## HfZr2Pd4As4 (Pm)
HSE06 + SOC results
electrical conductivity per relaxation time σ/τ of the undoped material in its most conductive direction at 300 K: 32 ×10¹⁸ per Ω m s
electrical conductivity per relaxation time σ/τ of the undoped material in its most conductive direction at 600 K: 34 ×10¹⁸ per Ω m s
electrical conductivity per relaxation time σ/τ of the undoped material in its most conductive direction at 900 K: 37 ×10¹⁸ per Ω m s
undoped conductivity-to-relaxation-time ratio in the second most conductive principal direction at 300 K: 27 ×10¹⁸ per Ω m s
undoped conductivity-to-relaxation-time ratio in the second most conductive principal direction at 600 K: 29 ×10¹⁸ per Ω m s
undoped conductivity-to-relaxation-time ratio in the second most conductive principal direction at 900 K: 31 ×10¹⁸ per Ω m s

## LaMg3As3 (P63/mmc)
r2SCAN + SOC results
remark: The undoped crystal's own electrons and holes change the coefficient by 10 μV/K or more up to 10¹⁸ per cm³ at 900 K, and the second set's often at heavier doping and lower temperature too. Those values hang on the gap, and on giving electrons and holes the same relaxation time. r2SCAN usually makes a gap too narrow. HSE06 gives these bands a gap of 1.20 eV
electrical conductivity per relaxation time σ/τ of the undoped material at 600 K: 0.00051 ×10¹⁸ per Ω m s
electrical conductivity per relaxation time σ/τ of the undoped material at 900 K: 0.025 ×10¹⁸ per Ω m s

## In3AsTeSe2 (Cm)
r2SCAN + SOC results
remark: The undoped crystal's own electrons and holes change the coefficient by 10 μV/K or more up to 10¹⁹ per cm³ at 900 K, and the second set's often at heavier doping and lower temperature too. Those values hang on the gap, and on giving electrons and holes the same relaxation time. r2SCAN usually makes a gap too narrow. HSE06 gives these bands a gap of 1.10 eV
electrical conductivity per relaxation time σ/τ of the undoped material at 600 K: 0.0055 ×10¹⁸ per Ω m s
electrical conductivity per relaxation time σ/τ of the undoped material at 900 K: 0.092 ×10¹⁸ per Ω m s

## BaIr4S8 (C2/m)
r2SCAN + SOC results
remark: The undoped crystal's own electrons and holes change the coefficient by 10 μV/K or more up to 10¹⁹ per cm³ at 900 K, and the second set's often at heavier doping and lower temperature too. Those values hang on the gap, and on giving electrons and holes the same relaxation time. r2SCAN usually makes a gap too narrow. HSE06 gives these bands a gap of 1.61 eV
electrical conductivity per relaxation time σ/τ of the undoped material in its most conductive direction at 600 K: 0.00034 ×10¹⁸ per Ω m s
electrical conductivity per relaxation time σ/τ of the undoped material in its most conductive direction at 900 K: 0.016 ×10¹⁸ per Ω m s
undoped conductivity-to-relaxation-time ratio in the second most conductive principal direction at 600 K: 0.00032 ×10¹⁸ per Ω m s
undoped conductivity-to-relaxation-time ratio in the second most conductive principal direction at 900 K: 0.015 ×10¹⁸ per Ω m s
intrinsic conductivity per relaxation time σ/τ at 600 K along the least conductive axis: 0.00018 ×10¹⁸ per Ω m s
intrinsic conductivity per relaxation time σ/τ at 900 K along the least conductive axis: 0.0082 ×10¹⁸ per Ω m s

## Ba5Sb3F (I4/mcm)
HSE06 + SOC results
ratio of a-axis electrical conductivity to relaxation time at 600 K without doping: 0.00046 ×10¹⁸ per Ω m s
ratio of a-axis electrical conductivity to relaxation time at 900 K without doping: 0.019 ×10¹⁸ per Ω m s
relaxation-time-normalized electrical conductivity of the undoped crystal parallel to the c axis at 600 K: 0.00018 ×10¹⁸ per Ω m s
relaxation-time-normalized electrical conductivity of the undoped crystal parallel to the c axis at 900 K: 0.0088 ×10¹⁸ per Ω m s

## Y4C3 (I-43d)
r2SCAN + SOC results
remark: The undoped crystal's own electrons and holes change the coefficient by 10 μV/K or more up to 10¹⁸ per cm³ at 900 K, and the second set's often at heavier doping and lower temperature too. Those values hang on the gap, and on giving electrons and holes the same relaxation time. r2SCAN usually makes a gap too narrow. HSE06 gives these bands a gap of 1.13 eV
electrical conductivity per relaxation time σ/τ of the undoped material at 600 K: 0.0032 ×10¹⁸ per Ω m s
electrical conductivity per relaxation time σ/τ of the undoped material at 900 K: 0.075 ×10¹⁸ per Ω m s

## WMo3Se8 (P-6m2)
r2SCAN + SOC results
remark: The undoped crystal's own electrons and holes change the coefficient by 10 μV/K or more up to 10¹⁸ per cm³ at 900 K, and the second set's often at heavier doping and lower temperature too. Those values hang on the gap, and on giving electrons and holes the same relaxation time. r2SCAN usually makes a gap too narrow
ratio of a-axis electrical conductivity to relaxation time at 600 K without doping: 0.00097 ×10¹⁸ per Ω m s
ratio of a-axis electrical conductivity to relaxation time at 900 K without doping: 0.040 ×10¹⁸ per Ω m s

## Ba4P2O (Cmce)
r2SCAN + SOC results
remark: The undoped crystal's own electrons and holes change the coefficient by 10 μV/K or more up to 10¹⁸ per cm³ at 900 K, and the second set's often at heavier doping and lower temperature too. Those values hang on the gap, and on giving electrons and holes the same relaxation time. r2SCAN usually makes a gap too narrow. HSE06 gives these bands a gap of 1.58 eV
electrical conductivity per relaxation time σ/τ of the undoped material at 900 K: 0.0047 ×10¹⁸ per Ω m s

## Ba2LaAg5S6 (C2/m)
r2SCAN + SOC results
electrical conductivity per relaxation time σ/τ of the undoped material in its most conductive direction at 900 K: 0.00029 ×10¹⁸ per Ω m s
undoped conductivity-to-relaxation-time ratio in the second most conductive principal direction at 900 K: 0.00016 ×10¹⁸ per Ω m s
intrinsic conductivity per relaxation time σ/τ at 900 K along the least conductive axis: 2.9e-05 ×10¹⁸ per Ω m s

## Ca4BiAsO (I4mm)
HSE06 + SOC results
electrical conductivity per relaxation time σ/τ of the undoped material at 600 K: 9.7e-06 ×10¹⁸ per Ω m s
electrical conductivity per relaxation time σ/τ of the undoped material at 900 K: 0.0012 ×10¹⁸ per Ω m s

## NaGe3P3 (Pmc21)
HSE06 + SOC results
electrical conductivity per relaxation time σ/τ of the undoped material at 900 K: 9.9e-05 ×10¹⁸ per Ω m s

## SiAs2Te4 (R-3m)
HSE06 + SOC results
ratio of a-axis electrical conductivity to relaxation time at 300 K without doping: 2.3 ×10¹⁸ per Ω m s
ratio of a-axis electrical conductivity to relaxation time at 600 K without doping: 10 ×10¹⁸ per Ω m s
relaxation-time-normalized electrical conductivity of the undoped crystal parallel to the c axis at 300 K: 1.2 ×10¹⁸ per Ω m s
relaxation-time-normalized electrical conductivity of the undoped crystal parallel to the c axis at 600 K: 5.2 ×10¹⁸ per Ω m s
relaxation-time-normalized electrical conductivity of the undoped crystal parallel to the c axis at 900 K: 12 ×10¹⁸ per Ω m s

## HgGeSe (P3m1)
HSE06 + SOC results
electrical conductivity per relaxation time σ/τ of the undoped material at 300 K: 0.077 ×10¹⁸ per Ω m s
electrical conductivity per relaxation time σ/τ of the undoped material at 600 K: 1.3 ×10¹⁸ per Ω m s
electrical conductivity per relaxation time σ/τ of the undoped material at 900 K: 4.2 ×10¹⁸ per Ω m s

## hexagonal antiperovskite Ba3SbN
HSE06 + SOC results
ratio of a-axis electrical conductivity to relaxation time at 900 K without doping: 0.0016 ×10¹⁸ per Ω m s
relaxation-time-normalized electrical conductivity of the undoped crystal parallel to the c axis at 900 K: 0.0011 ×10¹⁸ per Ω m s

## Cu2ZnSiTe2S2 (C2)
r2SCAN + SOC results
remark: The undoped crystal's own electrons and holes change the coefficient by 10 μV/K or more up to 10¹⁸ per cm³ at 900 K, and the second set's often at heavier doping and lower temperature too. Those values hang on the gap, and on giving electrons and holes the same relaxation time. r2SCAN usually makes a gap too narrow. HSE06 gives these bands a gap of 1.66 eV
electrical conductivity per relaxation time σ/τ of the undoped material at 600 K: 0.00020 ×10¹⁸ per Ω m s
electrical conductivity per relaxation time σ/τ of the undoped material at 900 K: 0.013 ×10¹⁸ per Ω m s

## RuAl2 (I4/mmm)
HSE06 + SOC results
electrical conductivity per relaxation time σ/τ of the undoped material at 300 K: 0.00074 ×10¹⁸ per Ω m s
electrical conductivity per relaxation time σ/τ of the undoped material at 600 K: 0.18 ×10¹⁸ per Ω m s
electrical conductivity per relaxation time σ/τ of the undoped material at 900 K: 1.6 ×10¹⁸ per Ω m s